1. tetragonal Sr-Co-Cd-Ga compound SrCoCdGa2 (space group P4/mmm): MACE-MPA-0 (machine-learned potential) lowest optical phonon at the zone centre (negative if imaginary) 20.04 cm⁻¹
2. cubic Mn2Pd6B (manganese palladium boride) (space group Fm-3m): r2SCAN plasma frequency 4.59 eV, rms Fermi velocity 7.98 ×10⁵ m/s, resistivity times mean free path 19.3 ×10⁻¹⁶ Ω m², spin polarisation of current 60 %
3. Ni3Al (space group Cmmm): MS-B86bl density of states within about 0.2 eV of the Fermi level 0.790 states/eV per atom
4. monoclinic B4C(010)/rhombohedral Zn2SiO4(11-20) stack: r2SCAN+rVV10 work of separation 3.37 J/m², shortest distance across 1.43 Å, interface dipole -0.89 eV
5. orthorhombic Pd-In compound Pd5In (space group Cmmm): r2SCAN (remark: metallic, and in good metals electrons carry most of the heat) bulk over shear modulus 3.55, longitudinal sound speed 4.50 km/s, transverse sound speed 2.04 km/s, mean sound speed 2.30 km/s, Debye temperature 274 K, minimum lattice thermal conductivity 0.76 W/(m K)
6. orthorhombic C11H16O3 (space group C222_1): r2SCAN+rVV10 energy above hull 104 meV/atom, cohesive energy 4.68 eV/atom, density 1.44 g/cm³
7. V4NiRu5 (space group P4/mmm): r2SCAN field gradient Vzz (Ni) 4.79 ×10²¹ V/m², field gradient's asymmetry (Ni) 0.00, quadrupole coupling size (Ni) 18.8 MHz, highest NQR line (Ni) 9.38 MHz
8. tetragonal LiMnAs (lithium manganese arsenide) (space group P4/nmm): r2SCAN highest phonon frequency 403 cm-1, highest longitudinal phonon frequency at gamma 397 cm-1, mean phonon frequency 208 cm-1, Debye temperature of the mean phonon frequency 399 K, widest phonon gap 0 cm-1, zero point energy 38.7 meV/atom
9. cubic Rh-Cu-Ga compound Rh2CuGa (space group Fm-3m): r2SCAN+rVV10 density of states within about 0.2 eV of the Fermi level 0.892 states/eV per atom, mean Fermi velocity 3.858 10⁵ m/s, Drude plasma energy (mean over directions) 6.212 eV, resistivity times mean free path, ρλ (mean over directions) 7.305 10⁻¹⁶ Ω m²
10. monoclinic V-Pd-Au compound VPd2Au6 (space group C2/m): r2SCAN states at the Fermi level 0.38 per eV per atom
11. trigonal Sr3Mn2Cu2Sb4 (strontium manganese copper antimonide) (space group P-3m1): r2SCAN+rVV10 volume 26.6 Å³ per atom
12. rhombohedral K4PbPu3O12 (potassium lead plutonium oxide) (space group R-3): r2SCAN+U sizes of spin moments (with spin-orbit coupling, Pu) 1.78 μB
13. stannite copper magnesium tin sulfide: r2SCAN vibrational free energy (50 K) 38 meV/atom, vibrational free energy (100 K) 34 meV/atom, vibrational free energy (200 K) 16 meV/atom, vibrational free energy (298 K) -11 meV/atom, vibrational free energy (600 K) -137 meV/atom, vibrational free energy (1000 K) -362 meV/atom
14. tetragonal Hf2ZnSb3 (hafnium zinc antimonide) (space group P-4m2), (110) slab: r2SCAN work function 4.46 eV
15. CsRbSeF6 (space group P3m1): r2SCAN volume 17.8 Å³ per atom
16. Cs2P2S6 (space group Immm): r2SCAN density 2.73 g/cm³, energy above competing phases -69 meV/atom, cohesive energy 3.43 eV/atom